[r²SCAN+rVV10 with HSE06 band edges] Pt (100) [Fm-3m] on InN (10-10) [P6_3mc], lattice match 3 (remark: this method failed a lab check: a barrier's change between two metals on one substrate): Φ_Bn = -0.457 eV, Φ_Bp = 1.14 eV
[r2SCAN meta-GGA] Ba3O9ScZr2 [P-3m1]: O 2p orbital occupancy per atom = 5.1, oxygen 2p band centre (filled states only, Fermi level at zero) = -1.54 eV
[r2SCAN meta-GGA] SrY2O4 [Pnma] (remark: without LO-TO splitting): highest Γ-point phonon frequency = 617 cm^-1
[SevenNet-l3i5 (machine-learned potential)] Fe8Co4PbGe3 [P-43m] (remark: without LO-TO splitting): highest Γ-point phonon frequency = 264 cm^-1
[r²SCAN+rVV10] Er2GeI2 [P-3m1] (remark: 4f levels left out): energy above hull (E_hull) = 0.0 meV per atom, calculated density = 6.96 g/cm3, spin-orbit-corrected formation energy per atom = -1.399 eV/atom
[r2SCAN meta-GGA] MnZr5 [C2/m]: free-carrier plasma frequency = 3.74 eV, √⟨v_F²⟩ = 2.97 ×10⁵ m/s, product of resistivity and mean free path = 11.2 ×10⁻¹⁶ Ω m², lowest plasma frequency ω_p = 3.17 eV, ħω_p (max) = 4.42 eV, resistivity × MFP along the best axis = 8.44 ×10⁻¹⁶ Ω m²
[r2SCAN meta-GGA] CuGaRhTi [F-43m], +2.4% (111) biaxial strain, out-of-plane dimension fixed (remark: without LO-TO splitting): highest Γ-point phonon frequency = 225 cm^-1
[HSE06 hybrid DFT] I2SnY2 [P-3m1]: calculated band-gap energy = 0.24 eV
[r²SCAN+rVV10] Fr2NaScBr6 [Fm-3m]: electron effective mass for density of states calculations = 9.8 m_0, conduction band effective density of states N_c at 300 K = 7.7e+20 cm⁻³, energy difference between the first and second conduction bands = 0.00 eV, valence-band hole effective mass = 1.8 m_0, density of states effective mass of holes = 7.1 m_0, hole effective density of states (Nv) at 300 K = 4.7e+20 cm⁻³
[r2SCAN meta-GGA] Al3Y5 [P6_3/mcm]: atomic volume = 27.7 Å³/atom
[r²SCAN+rVV10] Cr2TaS6 [C2/m]: volume scaling exponent of the magnetic moment = 0.21, B = 32.3 GPa
[DFT (PBEsol)] ordered Zn0.5Hg0.5Se0.75S0.25 [Pm]: G_Hill = 20.66 GPa, Young's modulus E in the Hill approximation = 55.56 GPa, optical transition energy (median) = 3.415 eV, Poisson's ratio (Hill) = 0.344, aggregate compressional wave velocity V_P = 3.591 km s⁻¹, transverse elastic wave velocity in the polycrystal = 1.749 km s⁻¹